Simulation summary

| compound | space group | functional | result |
|---|---|---|---|
| ZnMg2Se2Te | I-4m2 | LDA+U | conventional cell volume 312.6 Å³; number of atoms in the cell 12 |
| IrTaGe | P-42m | PET-MAD-S 1.6 (machine-learned potential) | conventional cell volume 220.5 Å³; number of atoms in the cell 12; volume per atom 18.38 Å³ |
| LiK5S3 | P-62m | PBE | conventional cell volume 292.1 Å³; number of formula units Z 1 |
| sodium ferrate(IV) (Na4FeO4) | P-1 | PBE | conventional cell volume (18 atoms) 247.0 Å³ |
| Pb3SiC2 | P3m1 | LDA | conventional cell volume 120.1 Å³; number of atoms in the cell 6; volume per atom 20.01 Å³ |
| SnMnKCl5 | C2/c | r2SCAN+U+rVV10 | conventional cell volume (32 atoms) 963.8 Å³ |
| WInO3 | Pm-3m | r2SCAN | conventional cell volume 62.75 Å³; number of formula units Z 1 |
| D022 niobium trialuminide | I4/mmm | PBEsol | conventional cell volume (Z = 2) 125.2 Å³; volume per atom 15.65 Å³ |
| ZrBaN2 | P4/nmm | HSE06 | conventional cell volume 144.8 Å³; number of formula units Z 2; volume per atom 18.09 Å³ |
| In26WLiP26 | F-43m | r2SCAN | conventional cell volume 5594 Å³; number of formula units Z 4; volume per atom 25.90 Å³ |
| hafnium tetrachloride (HfCl4) | P2/c | r2SCAN+D3(BJ) | conventional cell volume 268.4 Å³; number of formula units Z 2 |
| L10 GaTi | - | r2SCAN | conventional cell volume 30.87 Å³; number of atoms in the cell 2 |